{"formula": "monoclinic perovskite BiScO₃", "xc": "r2SCAN", "unit cell volume [Å³]": 550.8, "number of formula units Z": 8}
{"formula": "rock salt ZnS", "sg": "Fm3̄m", "xc": "PBEsol", "unit cell volume (Z = 4) [Å³]": 126.6}
{"formula": "BaMg₂Pd", "sg": "Cmcm", "xc": "PBEsol", "cell volume [Å³]": 417.6, "number of formula units Z": 4}
{"formula": "TiV5C3", "sg": "R3", "xc": "PBEsol", "volume of the unit cell (hexagonal axes, Z = 3) [Å³]": 294.0}